Computed values

Ge2Si (space group I41/amd, No. 141) was studied in PET-OMat-S (machine-learned potential), where its conventional cell volume (12 atoms) equals 270.4 Å³.